{"formula": "Re2OBr8", "sg": "P-1", "xc": "r2SCAN+rVV10", "volume of the conventional unit cell [Å³]": 310.9, "number of atoms in the cell": 11, "volume per atom [Å³]": 28.26}
{"formula": "Ta2N3F", "sg": "C2/m", "xc": "r2SCAN meta-GGA", "volume of the conventional unit cell [Å³]": 328.6, "number of formula units Z": 4}
{"formula": "Al2Zn5Ag4", "sg": "P2/m", "xc": "r2SCAN meta-GGA", "volume of the conventional unit cell [Å³]": 174.7, "number of formula units Z": 1}
{"formula": "TiCo", "sg": "Pm-3m", "xc": "DFT (PBE)", "volume of the conventional unit cell [Å³]": 26.18, "number of atoms in the cell": 2, "volume per atom [Å³]": 13.09}